compound	space group	system	method	remark	result
Co2AlSi	Fm-3m	-0.8% biaxial strain in the (110) plane	r2SCAN+SOC	-	magnetic moment 0.31 μB per atom
monoclinic InGa3N4 (010) [wurtzite (11-20)] covered by orthorhombic Bi2GeO5 (100)	-	-	r2SCAN+rVV10	-	work of separation 2.48 J/m²; shortest distance across 1.90 Å; interface dipole 0.816 eV
Y2Fe2Al	Immm	-	r2SCAN	-	states at the Fermi level 0.68 per eV per atom
La5Mg3	P4/mmm	-	r2SCAN	-	shear modulus 19.5 GPa; Young's modulus 48.0 GPa; Poisson ratio 0.23; density 4.77 g/cm³; hydrostatic bulk modulus 30.0 GPa; universal anisotropy index 2.4
Cs2Rb3CuSb2	R3m	-	HSE06	-	volume 42.3 Å³ per atom
BaTaO3	Pm-3m	-	r2SCAN	-	formation energy -3.14 eV per atom
Ba2Sn	Pnma	Y on Ba's site, site 4c at 0.15 0.25 0.58	HSE06	further charges may be stable	transition level above valence band (+1/0) 0.36 eV; transition level below conduction band (+1/0) 0.00 eV
BaMnIrAs2	I-4m2	-	r2SCAN	metallic, and in good metals electrons carry most of the heat	bulk over shear modulus 2.16; longitudinal sound speed 3.80 km/s; transverse sound speed 2.03 km/s; mean sound speed 2.27 km/s; Debye temperature 243 K; minimum lattice thermal conductivity 0.56 W/(m K)